DFT results

FrAuCl3 (I4/mmm) by r2SCAN+rVV10 → 5d-projected electron count per Au site in the occupied bands 9.3, occupied Au 5d band centre relative to the VBM -3.28 eV, 3p-projected electron count per Cl site in the occupied bands 5.5, occupied Cl 3p band centre relative to the VBM -2.72 eV
trigonal tantalum molybdenum gallium carbide TaMo3Ga2C2 (P3m1, No. 156) by DFT-r2SCAN → 5d-projected electron count per Ta site in the occupied bands 3.9, occupied Ta 5d band centre relative to E_F -3.88 eV, 4d-projected electron count per Mo site in the occupied bands 5.1, occupied Mo 4d band centre relative to E_F -3.57 eV, 4s-projected electron count per Ga site in the occupied bands 1.1, occupied Ga 4s band centre relative to E_F -6.94 eV